Computed values

Crystal  Symmetry  Functional  Remark  Effective mass of electrons [m_0]
SnPb3SSe3  R3m  r2SCAN  doubtful  0.14